When rhombohedral IrAc$_2$Br (space group R-3m, no. 166) is calculated with r2SCAN+rVV10, the conventional cell volume (hexagonal axes) is 394.6 Å³ and the number of atoms in the cell is 12.

We ran r2SCAN on cubic CdZn$_3$Se$_4$ (space group P-43m, no. 215) and found that its conventional cell volume is 193.4 Å³ and its number of formula units Z is 1.